Computed values

At the DFT-r2SCAN level, KBiTe2O8 (C2/c, monoclinic) shows a hull distance of 0.0 meV atom⁻¹, a cohesive energy of 3.83 eV atom⁻¹, a mass density of 6.24 g/cm^3 and a SOC-corrected formation energy of -1.240 eV atom⁻¹.

According to DFT-r2SCAN, PbMgCd2F8 (P2/m, monoclinic) has a calculated direct band gap with SOC of 4.17 eV.

At the r2SCAN+rVV10 level, Rb3CeBi2S6 (C2/m, monoclinic) shows an absolute difference between majority- and minority-spin VBM energies of 1.66 eV and an energy of the other spin channel's band edge above the conduction band minimum of 0.01 eV.

At the DFT-r2SCAN level, Ti6Hg2PbC3 (P63/mmc, hexagonal) shows a mean atomic volume of 15 A^3/atom.